Computed values

Compound  Space group  System  Functional  Shortest Sc–Sc distance [Å]
Ti9Sc2Al25  Immm  middle pair  r2SCAN meta-GGA  3.828